Computed values

We ran PET-MAD-S 1.6 (machine-learned potential) on orthorhombic Ag₃Au₃Sn₂ [No. 25] and found that its unit cell volume (Z = 1) is 156.4 Å³.

We ran DFT (PBEsol) on rock-salt ScN [Fm-3m] and found that its volume of the conventional unit cell (8 atoms) is 89.47 Å³.

When CuLuTe2 [R-3m] is calculated with hybrid DFT (HSE06), the volume of the conventional unit cell (hexagonal axes) is 314.1 Å³ and the number of atoms in the cell is 12.

We ran PBE+D3(BJ) on hexagonal InTe (indium(II) telluride) [No. 194] and found that its volume of the unit cell is 280.0 Å³, its number of formula units Z is 4 and its volume per atom is 35.00 Å³.

When tetragonal Fe₂Ge₂La [No. 139] is calculated with PET-OMat-S (machine-learned potential), the conventional cell volume (10 atoms) is 175.3 Å³ and the volume per atom is 17.53 Å³.

When orthorhombic AsIn₃P₂ [No. 21] is calculated with DFT (LDA), the unit cell volume (24 atoms) is 612.8 Å³ and the volume per atom is 25.53 Å³.

When tetragonal InLa₄Si₄Sn [No. 83] is calculated with SevenNet-0 (machine-learned potential), the unit cell volume (10 atoms) is 254.7 Å³ and the volume per atom is 25.47 Å³.

We ran DFT (r2SCAN) on monoclinic LiNbO₆U [No. 14] and found that its volume of the conventional unit cell is 489.2 Å³, its number of formula units Z is 4 and its volume per atom is 13.59 Å³.

We ran r2SCAN+U on trigonal MgNiO₉Ti₃Zn [No. 143] and found that its volume of the unit cell (30 atoms) is 307.2 Å³.

When rhombohedral C₃In₂Ta₅ [No. 166] is calculated with DFT (r2SCAN), the unit cell volume (hexagonal axes) is 438.3 Å³, the number of formula units Z is 3 and the volume per atom is 14.61 Å³.

When InGaAl8As4Sb6 [Pm] is calculated with DFT (r2SCAN), the unit cell volume is 544.6 Å³ and the number of formula units Z is 1.

When tetragonal CdHgTe₄Zn₂ [No. 82] is calculated with PET-OMat-S (machine-learned potential), the volume of the conventional unit cell is 525.7 Å³ and the number of formula units Z is 2.

We ran DFT (r2SCAN) on cubic CaO₆Ra₂Se [No. 225] and found that its unit cell volume is 578.0 Å³ and its number of formula units Z is 4.

We ran r2SCAN+U on orthorhombic Cu₂O₄Sr [No. 72] and found that its volume of the conventional unit cell (Z = 4) is 385.0 Å³.

We ran r2SCAN+U on orthorhombic O₈Ti₃V [No. 21] and found that its unit cell volume (Z = 2) is 275.0 Å³.

We ran DFT (r2SCAN) on tetragonal Ba₄O₆Tc [No. 139] and found that its unit cell volume is 389.6 Å³ and its number of atoms in the cell is 22.

When tetragonal K₃O₈Ta [No. 121] is calculated with DFT (LDA), the unit-cell volume is 329.9 Å³ and the number of atoms in the cell is 24.

We ran r2SCAN+U on monoclinic Fe₂Na₃O₆Tl [No. 12] and found that its unit-cell volume (24 atoms) is 277.9 Å³.

When tetragonal H₂P₂Rb₄V [No. 139] is calculated with DFT (r2SCAN), the volume of the conventional unit cell (36 atoms) is 1214 Å³.

We ran DFT (r2SCAN) on OsPt5 [Cmmm] and found that its unit-cell volume (12 atoms) is 180.7 Å³.

We ran PET-OMat-S (machine-learned potential) on orthorhombic NiAs (nickel monoarsenide) [No. 36] (remark: doubtful) and found that its volume of the conventional unit cell is 344.9 Å³ and its number of formula units Z is 12.

When zinc-blende gallium monoarsenide is calculated with PBE+D3(BJ), the cell volume is 183.4 Å³, the number of atoms in the cell is 8 and the volume per atom is 22.92 Å³.

When hexagonal BaCaHSb [No. 187] is calculated with DFT (r2SCAN), the unit-cell volume is 114.4 Å³, the number of atoms in the cell is 4 and the volume per atom is 28.59 Å³.

We ran DFT (r2SCAN) on tetragonal Ru₃Ta₂Ti [No. 123] and found that its conventional cell volume is 91.88 Å³ and its number of formula units Z is 1.